compound & symmetry & system & method & remark & result \\
\hline
monoclinic Ca2Cu2Sn & C2/c, monoclinic & - & r2SCAN meta-GGA & - & field gradient Vzz (Ca) 1.45 ×10²¹ V/m²; field gradient's asymmetry (Ca) 0.64; quadrupole coupling size (Ca) 1.43 MHz; highest NQR line (Ca) 0.293 MHz; field gradient Vzz (Cu) 7.65 ×10²¹ V/m²; field gradient's asymmetry (Cu) 0.05 \\
hexagonal Ti4SnSiN2 & P-6m2, hexagonal & - & BEEF-vdW & - & formation energy -1.07 eV per atom \\
orthorhombic KCuZrS3 & Cmcm, orthorhombic & - & r2SCAN meta-GGA & - & formation energy -1.49 eV per atom \\
cubic Si(100)/tetragonal MgSiAs2(001) junction, coincidence cell 3 & - & - & r²SCAN+rVV10 with dielectric-dependent hybrid r²SCAN band edges & this method missed its lab check & valence offset (film less substrate) 0.65 eV; conduction offset (film less substrate) -0.21 eV \\
tetragonal CuMg2AlTe4 & I-42m, tetragonal & - & r²SCAN+rVV10 & - & volume 30.1 Å³ per atom \\
K2NiF4-type distrontium ruthenate & - & - & r2SCAN meta-GGA & - & mean spins with what they induce (Ru) 1.99 μB \\
orthorhombic TlRhNpSe3 & Cmcm, orthorhombic & - & r²SCAN+rVV10 & - & volume 25.0 Å³ per atom \\
cubic Co2FeSi(100) contact on tetragonal SnF4(001) & - & - & r²SCAN+rVV10 with HSE06 band edges & this method failed a lab check: a barrier's change between two metals on one substrate & electron barrier 0.0183 eV; hole barrier 5.52 eV \\
tetragonal PdGa5 & I4/mcm, tetragonal & - & r2SCAN meta-GGA & - & elastic constant (C11) 143 GPa; elastic constant (C12) 38.9 GPa; elastic constant (C13) 56.8 GPa; elastic constant (C33) 208 GPa; elastic constant (C44) 36.6 GPa; elastic constant (C66) 38.0 GPa \\
orthorhombic CsAg2I3 & Immm, orthorhombic & - & r2SCAN meta-GGA & without LO-TO splitting & highest zone-center phonon 118 cm⁻¹ \\
monoclinic ordered Ga0.4Al0.6As & Cm, monoclinic & at 2 GPa & HSE06 hybrid DFT & - & theoretical band gap 2.02 eV \\
monoclinic Mg2MnCdSeTe3 & Pm, monoclinic & - & r2SCAN meta-GGA & not the ground state & electron effective mass 0.17 electron masses \\